compound & symmetry & system & theory & result \\
\hline
YHf$_2$B$_6$ & No. 191 & - & r²SCAN & intermediate-to-maximum principal plasma frequency ratio 1; solar absorptance α$_s$ (flat surface) 51 %; luminous transmittance in daylight (10 nm film) 28 %; LSPR quality factor −ε′/ε″ (λ = 633 nm) 0.00; reflectance (633 nm) 42 %; reflectivity difference ΔR between polarisations at λ = 633 nm 2 points \\
(100)-oriented Ti$_2$CrPt surface & No. 123 & terminated by a half-occupied layer of Ti over CrPt & r²SCAN & surface formation energy 2.2 J/m^2 \\